* cubic Al (100)/tetragonal AuI (001): r²SCAN+rVV10 with HSE06 band edges (remark: this method failed a lab check: a barrier's change between two metals on one substrate) electron barrier height 1.20 eV, hole barrier height 0.905 eV
* tetragonal WSi₂ (001)/cubic Ca₄Al₆O₁₃ (100): r²SCAN+rVV10 with HSE06 band edges (remark: this method failed a lab check: a barrier's change between two metals on one substrate) electron barrier height 3.33 eV, hole barrier height 2.26 eV
* tetragonal VNi₃ (001)/SiO₂ (001) [P4₁2₁2]: r²SCAN+rVV10 with HSE06 band edges (remark: this method failed a lab check: a barrier's change between two metals on one substrate) electron barrier height 3.01 eV, hole barrier height 4.54 eV
* film of HfN on Ge (111): r²SCAN with HSE06 band edges (remark: this method failed a lab check: a barrier's change between two nitrides or other such compounds on Si or Ge) electron barrier height 0.332 eV, hole barrier height 0.320 eV
* cubic Pd (110)/orthorhombic Sb₂S₃ (100): r²SCAN+rVV10 with HSE06 band edges (remark: this method failed a lab check: a barrier's change between two metals on one substrate) electron barrier height 0.697 eV, hole barrier height 1.09 eV
* film of TaNi₃ on ZnTe (110): r²SCAN with HSE06 band edges (remark: this method failed its lab check) electron barrier height 0.85 eV, hole barrier height 1.10 eV
* TaN (10-10) [P-6m2]/monoclinic Al₂O₃ (100): r²SCAN+rVV10 with HSE06 band edges (remark: this method failed a lab check: a barrier's change between two metals on one substrate) electron barrier height 3.50 eV, hole barrier height 3.14 eV
* orthorhombic WP₂ (010)/monoclinic Nb₂O₅ (001): r²SCAN+rVV10 with HSE06 band edges (remark: this method failed a lab check: a barrier's change between two metals on one substrate) electron barrier height 0.308 eV, hole barrier height 3.80 eV